- Fm-3m LaN(100) on I4/mmm Ba2ZrS4(001): r²SCAN+rVV10 ideal work of separation (W_sep) 0.66 J/m2, shortest interatomic distance across the interface 2.94 Å, interface dipole potential step ΔV -0.30 eV
- AuAg [P-3m1, trigonal], (10-11) face, 9.6 Å film: PBEsol+D3(BJ) N(E) within ~0.2 eV of EF 0.287 states/eV per atom